Simulation summary

Compound & Space group & Functional & Result \\
\hline
Ba1 Rh2 Zn2 & I4/mmm, No. 139 & PET-OMat-S (machine-learned potential) & cell volume (10 atoms) 211.7 Å³ \\
WMo4Al & P-1 & HSE06 & volume of the conventional unit cell 91.95 Å³; number of atoms in the cell 6 \\
Pd4 Se5 Te3 & P3m1, No. 156 & LDA & unit cell volume 245.8 Å³; number of formula units Z 1 \\
Li1 O4 Pd2 & Imma, No. 74 & r²SCAN & volume of the unit cell 319.5 Å³; number of formula units Z 4 \\
As1 Br1 S1 & Ama2, No. 40 & r²SCAN+D4 & unit-cell volume 368.9 Å³; number of atoms in the cell 12 \\
Ge4 Si7 Sn1 & P3m1, No. 156 & r²SCAN & cell volume V (12 atoms) 264.1 Å³ \\
H7 Mg2 Pu1 & P4$_{1}$2$_{1}$2, No. 92 & r²SCAN & unit cell volume 351.2 Å³; number of formula units Z 4 \\
TaGe & Cmmm & PBEsol & volume of the unit cell 141.7 Å³; number of atoms in the cell 8 \\
B1 Ga3 P4 & R3m, No. 160 & r²SCAN & unit cell volume (hexagonal axes, Z = 3) 434.5 Å³ \\
Ga2 In2 Se3 Te1 & P3m1, No. 156 & rev-vdW-DF2 & conventional cell volume 460.9 Å³; number of formula units Z 2; volume per atom 28.81 Å³ \\
Mg1 Te4 Zn3 & P3m1, No. 156 & PET-OMat-S (machine-learned potential) & unit cell volume 246.3 Å³; number of formula units Z 1 \\
Re1 S4 Se4 W3 & Imm2, No. 44 & rVV10 & cell volume V 480.0 Å³; number of formula units Z 2; volume per atom 20.00 Å³ \\